| formula | symmetry | theory | result |
|---|---|---|---|
| Tl2Ta2O7 | Fd-3m | r²SCAN | sunlight absorbed by an opaque piece 74 %; daylight through a 10 nm film 94 %; mean interband ε2 from 800 to 2500 nm 11 |
| K2Zn2BiAs | P-6m2 | r²SCAN+rVV10 | sunlight absorbed by an opaque piece 69 %; daylight through a 10 nm film 43 %; width of hyperbolic range 0.00 eV; mean interband ε2 from 800 to 2500 nm 3.7 |
| ZnSn3Sb4 | R3m | r²SCAN+rVV10 | sunlight absorbed by an opaque piece 59 %; daylight through a 10 nm film 32 %; width of hyperbolic range 0.00 eV; mean interband ε2 from 800 to 2500 nm 7.8 |
| ordered HgTe0.5Se0.5 | I-42d | r²SCAN+rVV10 | sunlight absorbed by an opaque piece 66 %; daylight through a 10 nm film 38 %; width of hyperbolic range 0.00 eV; mean interband ε2 from 800 to 2500 nm 4.7 |
| WTe2 | C2/m | r²SCAN+rVV10 | sunlight absorbed by an opaque piece 61 %; daylight through a 10 nm film 38 %; width of hyperbolic range 0.00 eV; mean interband ε2 from 800 to 2500 nm 10 |
| Ti2Rh5P | Pbam | r²SCAN | sunlight absorbed by an opaque piece 43 %; daylight through a 10 nm film 14 %; width of hyperbolic range 0.00 eV; mean interband ε2 from 800 to 2500 nm 40 |
| LaPdScS3 | P2_1/m | r²SCAN | sunlight absorbed by an opaque piece 70 %; daylight through a 10 nm film 51 %; width of hyperbolic range 0.00 eV; mean interband ε2 from 800 to 2500 nm 3.2 |
| La4GeSb2Se | P2/m | r²SCAN+rVV10 | sunlight absorbed by an opaque piece 63 %; daylight through a 10 nm film 45 %; width of hyperbolic range 0.00 eV; mean interband ε2 from 800 to 2500 nm 14 |
| Tl3RhO6 | R-3 | r²SCAN | sunlight absorbed by an opaque piece 71 %; daylight through a 10 nm film 47 %; width of hyperbolic range 0.00 eV; mean interband ε2 from 800 to 2500 nm 4.2 |
| CaEuFeNbO6 | F-43m | r²SCAN+U | sunlight absorbed by an opaque piece 85 %; daylight through a 10 nm film 87 %; mean interband ε2 from 800 to 2500 nm 3.7 |
| HfPtGe | Pnma | r²SCAN | sunlight absorbed by an opaque piece 48 %; daylight through a 10 nm film 21 %; width of hyperbolic range 0.00 eV; mean interband ε2 from 800 to 2500 nm 23 |
| Li2PdH2 | I4/mmm | r²SCAN | sunlight absorbed by an opaque piece 48 %; width of hyperbolic range 1.44 eV; mean interband ε2 from 800 to 2500 nm 22 |